DFT results

| Compound | Symmetry | System | Functional | Remark | Result |
|---|---|---|---|---|---|
| Cr2WReTa4 | Pmm2 | - | PET-OMat-S (machine-learned potential) | - | bulk modulus 235 GPa |
| TaMoTe4 | - | I substituting for Te (site 2 of 4) in a sheet, 1 in 24 | r²SCAN | doubtful | work function 4.93 eV |
| InCu2Mg2 | C2/m | - | r²SCAN | - | shear modulus 30.9 GPa; Young's modulus 81.2 GPa; Poisson ratio 0.31; density 5.49 g/cm³; hydrostatic bulk modulus 70.1 GPa; universal anisotropy index 1.1 |
| Hg2TcZr3 | P4/mmm | - | r²SCAN | - | mean Bader charge (Zr) 1.36 e; mean Bader charge (Tc) -1.57 e; mean Bader charge (Hg) -1.26 e |
| AlCd2AgO4(110) surface | I-42m | top layer AgAlO2, then O, from the bulk band edges | HSE06 | - | surface ionization energy 6.48 eV |
| C6H12N10O3 | P-1 | - | r²SCAN+rVV10 | - | calculated least direct gap 4.11 eV |
| AuAg2Mg3Y3 | P-62m | - | r²SCAN | - | resistivity times mean free path along worst axis 24.6 ×10⁻¹⁶ Ω m² |
| Mo3Pd5 | Pmm2 | - | WC | - | density of states within about 0.2 eV of the Fermi level 0.799 states/eV per atom |
| NpZnLi4O6 | C2 | - | r²SCAN | - | sizes of spin moments (with spin-orbit coupling, Np) 0.94 μB; net spin moment (with spin-orbit coupling) 0.95 μB per formula unit |
| CeS | Fm-3m | - | r²SCAN+rVV10 | - | elastic constant C33 208 GPa; elastic constant C44 26.5 GPa; elastic constant C66 26.5 GPa |
| Cd2PbSSe2 | Imm2 | - | PET-OMat-S (machine-learned potential) | without LO-TO splitting | top optical phonon 225 cm-1 |
| SnCuLa3S7 | P6_3 | - | vdW-DF3-opt2 | doubtful: it includes the strain energy of another functional's geometry | energy of formation -1.71 eV/atom |
| SnZnAg14 | Amm2 | - | r²SCAN | - | states at Fermi level with spin-orbit coupling 0.29 per eV per atom |
| Sc2Y3Ge3 | P6_3/mcm | - | r²SCAN | - | electrons per atom (filled shells, Ge 4p) 3.3; band centre from the Fermi level (filled shells, Ge 4p) -2.27 eV |
| Cu4La5As4O4Cl2 | I4/mmm | - | r²SCAN | - | mean Bader basin volume (La) 19.7 Å³; mean Bader basin volume (Cu) 13.8 Å³; mean Bader basin volume (As) 23.4 Å³; mean Bader basin volume (O) 13.1 Å³; mean Bader basin volume (Cl) 26.9 Å³ |
| InMg2AgTe4 | I-42m | carriers: holes | PBEsol, with HSE06's band energies | - | hole mobility from full matrix elements, along the best axis 79 cm²/(V s); hole mobility in the basal plane, where the crystal is tetragonal, trigonal or hexagonal 79 cm²/(V s); hole mobility along c, where the crystal is tetragonal, trigonal or hexagonal 69 cm²/(V s); weighted hole mobility, the mobility times the density-of-states mass to the power 3/2 78 cm²/(V s); momentum relaxation time of holes 30 fs; size of the Seebeck coefficient with 10¹⁸ holes per cm³, by that model 470 μV/K |